| Crystal | Symmetry | Theory | Result |
|---|---|---|---|
| monoclinic VSnSe4 | #10 | rev-vdW-DF2 | conventional cell volume 138.5 Å³; number of atoms in the cell 6 |
| hexagonal ZrTe | #194 | r2SCAN | conventional cell volume (Z = 6) 290.6 Å³ |